Computed values

Compound  Symmetry  Theory  Bandwidth-efficiency product [GHz]  Quantum efficiency at 248 nm [%]
HfSiO₄  I4₁/amd  a photodiode's simulation (drift-diffusion, with HSE06's gap and AMSET on r2SCAN's bands)  0.00  0.00